Calculations on RbEuF3 [Pnma, #62] with DFT (PBE) yield a net magnetic moment of 6.97 μB/formula unit. Calculations on RhMo7(P2O7)8 [P-1, #2] with r²SCAN+U (remark: the magnetic order is undecided) yield a net magnetic moment of 9.00 μB/formula unit. Calculations on Rh3Ir2Al5 [R-3m, #166] with r2SCAN meta-GGA yield a net magnetic moment of 0.00 μB/formula unit. With r2SCAN meta-GGA, we obtain for Ba4Ni2Ir3In [P2/m, #10] (remark: the magnetic order is undecided) a net magnetic moment of 0.06 μB/formula unit. Calculations on VCoB3 [Cmcm, #63] with r2SCAN meta-GGA yield a net magnetic moment of 0.00 μB/formula unit. Calculations on CdZnSi2As4 [I-42m] with r²SCAN+rVV10 yield a net magnetic moment of 0.00 μB/formula unit. With DFT (PBEsol), we obtain for thorium ditelluride (ThTe2) [P-3m1, #164] a net magnetic moment of 0.00 μB/formula unit. With r2SCAN meta-GGA, we obtain for Sc5Al4 [P6_3/mcm, #193] (remark: the magnetic order is undecided) a net magnetic moment of 0.71 μB/formula unit.